Computed values

With r2SCAN+rVV10, we obtain for BaPa2Se5 [I4/mcm, no. 140] a theoretical energy gap including spin-orbit interaction of 0.00 eV.